DFT results

- RuTi₅ [P6₃/mmc]: DFT-r2SCAN mean Bader charge on titanium atoms 0.51 e, mean Bader charge on ruthenium atoms -2.54 e
- Rh2TiIn [Fm-3m]: DFT-r2SCAN reflectivity for light of wavelength 450 nm 54 %, reflectivity for light of wavelength 550 nm 42 %, reflectivity for light of wavelength 633 nm 48 %, reflectivity for light of wavelength 650 nm 49 %
- NaGdTeS [R3m]: DFT-HSE06 calculated minimum direct band gap 1.90 eV, calculated band gap in the presence of spin-orbit coupling 1.68 eV
- La5Ru3Zn2 [I213]: DFT-r2SCAN volume-normalised absorption cross-section of a small spherical particle in water over 400–700 nm 12 μm²/μm³, volume-normalised absorption cross-section of a small spherical particle in water over 700–1350 nm 3.7 μm²/μm³
- Bi₃Ba₄NaO₁₂ [Im3̄m], p-type conduction: r²SCAN + SOC (remark: The undoped crystal's own electrons and holes change the coefficient by 10 μV/K or more up to 10¹⁸ per cm³ at 900 K, and the second set's often at heavier doping and lower temperature too. Those values hang on the gap, and on giving electrons and holes the same relaxation time. r2SCAN usually makes a gap too narrow. HSE06 gives these bands a gap of 2.13 eV) thermoelectric power (TEP) at 600 K with doping of 1e+18 per cubic centimetre 810 μV/K, thermoelectric power (TEP) at 600 K with doping of 1e+19 per cubic centimetre 612 μV/K, thermoelectric power (TEP) at 600 K with doping of 1e+20 per cubic centimetre 414 μV/K, thermoelectric power (TEP) at 600 K with doping of 1e+21 per cubic centimetre 218 μV/K
- WS₂/PtSe₂ vdW heterojunction: r²SCAN+rVV10 Eb 16.0 meV/Å^2, interlayer distance 3.45 Å, interlayer dipole step -0.0119 eV
- LaTe (100) on NaF (100), fit 2: r²SCAN+rVV10 minimum distance across the interface d_min 2.73 Å, dipole potential step across the interface 1.88 eV
- Th3P4-type Th₃As₄, temperature: 600, bands: hse06, carriers: holes, doping: 19: AMSET without the carriers' screening of phonons (r²SCAN's bands fitted to HSE06's, with spin-orbit coupling) Seebeck coefficient calculated with AMSET at 600 K and a hole concentration of 10¹⁹ cm⁻³ 427 μV/K